Computed values

| Formula | Space group | Theory | Result |
|---|---|---|---|
| Ti3Co2Ni2Be5 | C2/m | DFT-PBEsol | unit cell volume (24 atoms) 255.6 Å³ |
| Hf4GaS8 | F-43m | BLYP | unit cell volume 1282 Å³; number of atoms in the cell 52 |
| Ta2C (tantalum hemicarbide) | Pbcn | DFT-r2SCAN | unit cell volume (Z = 4) 165.4 Å³ |
| Ti2Ru7 | Fmmm | DFT-PBEsol | unit cell volume 515.9 Å³; number of formula units Z 4 |